Ti5Mo3 (space group Cmmm) | HSE06 | volume 16 Å^3/atom
AgCu (space group #187) | BEEF-vdW | (ρλ)_ab 7.801 10⁻¹⁶ Ω m² | (ρλ)_c 8.655 10⁻¹⁶ Ω m²
Al5Rh4Ti (space group #123) | PBEsol | ΔEf -0.9 eV/atom
Nb2BaK2O7 (space group #139) | HSE06 | calculated VBM–CBM gap 2.9 eV